First-principles data

When the (0001) delta-Al3Pd2 surface (top layer Al, then Pd) is calculated with DFT (r2SCAN), the surface relaxation Δz of the outer Al atoms (relative to the slab center, outward positive) is -0.09 Å.